- CoTh4C3 (Pm-3m): r2SCAN total magnetization per formula unit 0.00 μB